Simulation summary

* alpha-dicobalt silicide (Co2Si), double counting: fixed, bands: pbesol, kelvin: 600: PBEsol+DMFT at 600 K with a fixed double counting spectral weight on magnetic ions normalised to the total at the poorer edge of the DMFT energy gap, assigned 0 if there is no gap or a broad band sets it 0.00 %, electronic heat capacity coefficient by DMFT 14.55 mJ/(mol K²)
* tetragonal SrSc₄Pt₅ in No. 123: DFT (r2SCAN) E_hull 13 meV atom⁻¹, E_coh 5.85 eV atom⁻¹, N(EF) 0.48 per eV per atom, γ_bare 11.4 mJ/(mol K²), D_calc 10.9 g/cm^3, formation enthalpy with spin-orbit coupling -1.190 eV atom⁻¹